Simulation summary

## In2BiS (R-3m)
r2SCAN+D4 results
cell volume V (hexagonal axes): 313.8 Å³
number of atoms in the cell: 12

## AgCuZnGeS4 (I-4, tetragonal)
PET-MAD-S 1.6 (machine-learned potential) results
unit cell volume: 319.8 Å³
number of atoms in the cell: 16

## TiCuAl (Imma, orthorhombic)
SOGGA results
unit cell volume (Z = 4): 169.9 Å³

## Mg3Hf2ZrIr3Al3 (Imm2, orthorhombic)
PBE0 results
unit cell volume (Z = 2): 391.3 Å³

## TaRhPt (Imm2, orthorhombic)
r2SCAN results
unit cell volume: 92.65 Å³
number of atoms in the cell: 6

## BaCuTe2 (P2_1/c, monoclinic)
r2SCAN+rVV10 results
volume of the conventional unit cell: 469.9 Å³
number of atoms in the cell: 16

## Sr2ZrTiO6 (C2/m, monoclinic)
r2SCAN+D3(BJ)-ATM results
unit cell volume: 256.5 Å³
number of formula units Z: 2

## Ba2CoNpO6 (Fm-3m, cubic)
r2SCAN results
conventional cell volume (40 atoms): 575.6 Å³
volume per atom: 14.39 Å³

## Tm4Mn12Ge (Im-3m)
PBE results
cell volume: 557.6 Å³
number of atoms in the cell: 34

## WMoSi4 (C2/m, monoclinic)
SevenNet-0 (machine-learned potential) results
cell volume: 164.1 Å³
number of atoms in the cell: 12

## SrPdAg (Imma)
HSE12 results
cell volume (12 atoms): 267.5 Å³

## CdAu2SiTe4 (I-42m)
HSE06+D3 results
unit cell volume (16 atoms): 469.0 Å³